Calculated properties

Task: estimate the r2SCAN+rVV10 with HSE06 band edges result for the Ba2BiSbO6(10-14)/SrBi2O4(100) heterointerface.
Answer: valence band step from SrBi2O4 to Ba2BiSbO6 0.294 eV and conduction band step from SrBi2O4 to Ba2BiSbO6 -0.538 eV

Q: What does r²SCAN give for K2CaAtO6 (Fm-3m, #225)?
A: The volume is 15.6 Å^3/atom.

Q: What does r²SCAN give for SmNi4Sn2 (I4/mcm)?
A: The mean atoms-in-molecules (AIM) charge on Sm is 1.49 e, the mean atoms-in-molecules (AIM) charge on Ni is -0.42 e and the mean atoms-in-molecules (AIM) charge on Sn is 0.10 e.

Task: estimate the r²SCAN result for Cs3AuGe4 (Pmmn, #59).
Answer: energy offset between the first and second valence bands 0.00 eV

Task: estimate the WC result for Bi substituting for Mg in Rb3MgH5 (I4/mcm) (1 in 4) (remark: doubtful: it includes the strain energy of another functional's geometry).
Answer: substitution energy E_sub 2.73 eV

Q: What does HSE give for the (110) surface of zinc-blende MnSe (F-43m) (ending in MnSe over MnSe, from the bulk band edges)?
A: The surface electron affinity is 3.43 eV.

Task: estimate the r²SCAN result for Hf5TiC6 (C2/m, #12).
Answer: bulk elastic modulus 245 GPa

Q: What does r2SCAN+rVV10 give for C15H9NO4S (P-1, #2)?
A: The energy above the convex hull is 210 meV atom⁻¹, the cohesive energy E_c is 5.45 eV atom⁻¹ and the volumetric mass density is 1.62 g/cm³.

Q: What does r²SCAN give for TaNi9Ge2 (P4/mmm, #123)?
A: The unscreened plasma frequency is 2.21 eV, the √⟨v_F²⟩ is 2.54 ×10⁵ m/s, the ρλ is 27.3 ×10⁻¹⁶ Ω m², the ħω_p,min is 1.22 eV, the ħω_p (max) is 2.56 eV and the ρλ product along the best axis is 20.9 ×10⁻¹⁶ Ω m².

Q: What does HSE give for TiSi2O6 (Ibam)?
A: The magnetic moment is 0.00 μB per atom.

Task: estimate the r²SCAN result for ScPt (Pnma, #62).
Answer: bare conduction-electron plasma energy E_p 3.74 eV, minimum Drude plasma frequency over polarization directions 2.97 eV, lowest plasmon frequency 11.38 eV, solar absorptance of an opaque sample 44 %, light transmittance τ_v of a 10 nm layer 28 % and width of the hyperbolic region 0.00 eV

Task: estimate the BEEF-vdW result for Y2Ni3TlGe4 (P-4m2, #115).
Answer: electronic density of states near the Fermi level (within about 0.2 eV) 0.357 states/eV per atom

Q: What does r2SCAN+rVV10 give for Mn3SbTe3 (P63/m, #176) (at 300 K) (remark: metallic, and in good metals electrons carry most of the heat; the lattice part leaves out scattering by electrons, so may be too high)?
A: The lattice contribution to the thermal conductivity parallel to a is 0.86 W/mK, the lattice thermal conductivity along the b axis is 0.86 W/mK and the κ_L along c is 1.9 W/mK.

Task: estimate the DSH result for Sr5Bi2OTe (P4/mmm, #123).
Answer: calculated band-gap energy 1.43 eV

Q: What does r2SCAN+rVV10 give for RbKZn2Sb2 (P-3m1)?
A: The bulk elastic modulus is 30 GPa.

Task: estimate the HSEsol result for a (1 1 0) slab of Ta4Ru3Al (P4/mmm, #123) (6.3 Å film).
Answer: electron work function 4.55 eV

Task: estimate the HSE result for YAu2Tl (Fm-3m, #225).
Answer: lowest optical phonon frequency at Γ (imaginary shown as negative) 66.84 1/cm

Task: estimate the HSE result for interstitial O in SrBi2O6 (P-31m).
Answer: (2+/3+) triple donor level above the valence band 0.79 eV, (2+/3+) triple donor level below the conduction band 1.98 eV, (+/2+) double donor level above the valence band 0.98 eV, (+/2+) double donor level below the conduction band 1.79 eV, (0/+) donor level above the valence band 1.87 eV and (0/+) donor level below the conduction band 0.90 eV

Task: estimate the r²SCAN result for SrGa5 (I4/mmm, #139).
Answer: volume-normalized absorption cross section of a small nanosphere in water (400–700 nm) 11 μm²/μm³ and volume-normalized absorption cross section of a small nanosphere in water (700–1350 nm) 4.0 μm²/μm³

Task: estimate the r2SCAN+rVV10 result for Pt(111) on a zircon-structured HfSiO4(100) substrate.
Answer: interface spacing 2.01 Å

Q: What does r²SCAN give for YMnRuC2 (I-4m2, #119)?
A: The Y 4d orbital occupancy per atom is 2.0, the centroid of the occupied Y 4d PDOS (E_F = 0) is -3.40 eV, the Mn 3d orbital occupancy per atom is 5.6, the centroid of the occupied Mn 3d PDOS (E_F = 0) is -3.13 eV, the Ru 4d orbital occupancy per atom is 6.8 and the centroid of the occupied Ru 4d PDOS (E_F = 0) is -3.96 eV.

Task: estimate the r²SCAN result for Ca2InSn3 (Cmmm, #65).
Answer: volume-normalized absorption cross section of a small nanosphere in water (400–700 nm) 16 μm²/μm³ and volume-normalized absorption cross section of a small nanosphere in water (700–1350 nm) 3.5 μm²/μm³

Q: What does r2SCAN+rVV10 give for a (1 0 1) slab of Ag2InGaSe4 (I-4, #82)?
A: The surface energy is 0.47 J m-2.

Task: estimate the r2SCAN with HSE06 band edges result for H_i in Y3Cu3Sb4 (I-43d, #220).
Answer: (0/+) donor level above the valence band 0.62 eV and (0/+) donor level below the conduction band 0.01 eV

Task: estimate the HSE06 + spin-orbit coupling result for electron carriers in La2O2(O2) (C2/m, #12).
Answer: Seebeck coefficient α for a doping density of 1e+18/cm³ at 900 K -684 μV K⁻¹, Seebeck coefficient α for a doping density of 1e+19/cm³ at 900 K -486 μV K⁻¹, Seebeck coefficient α for a doping density of 1e+20/cm³ at 900 K -293 μV K⁻¹ and Seebeck coefficient α for a doping density of 1e+21/cm³ at 900 K -127 μV K⁻¹

Q: What does r²SCAN give for Ca3Co2O7 (Cmc21, #36)?
A: The volume is 10.8 Å^3/atom.

Task: estimate the GFN1-xTB (tight binding) result for Si2SnGe (P-4m2, #115) (2 + 2 superlattice).
Answer: Debye temperature from elastic constants 306.6 K

Q: What does r²SCAN give for AgZn2GaS4 (I-42m, #121)?
A: The vibrational free energy at 50 K is 37 meV atom⁻¹, the vibrational free energy at 100 K is 33 meV atom⁻¹, the vibrational free energy at 200 K is 15 meV atom⁻¹, the vibrational free energy at 298 K is -12 meV atom⁻¹, the vibrational free energy at 600 K is -140 meV atom⁻¹ and the vibrational free energy at 1000 K is -367 meV atom⁻¹.

Task: estimate the r²SCAN result for Ca2Au9Bi (R-3m, #166).
Answer: mean atoms-in-molecules (AIM) charge on Ca 1.46 e, mean atoms-in-molecules (AIM) charge on Au -0.36 e and mean atoms-in-molecules (AIM) charge on Bi 0.35 e

Q: What does r²SCAN give for Ba2YZrO6 (C2/m, #12)?
A: The magnetic moment is 0.10 μB per atom.

Q: What does vdW-DF-cx give for Ru2Co2Cu2AlGa (P4mm, #99) (1 + 1 superlattice)?
A: The calculated band-gap energy is 0.00 eV.

Q: What does r²SCAN give for YNiGaAl3 (Cmcm, #63)?
A: The V_zz(Ga) is 5.41 ×10²¹ V/m², the Ga quadrupolar asymmetry parameter η_Q is 0.65, the absolute value of eQV_zz/h at the gallium nucleus is 22.4 MHz and the highest-frequency Ga NQR line is 12.0 MHz.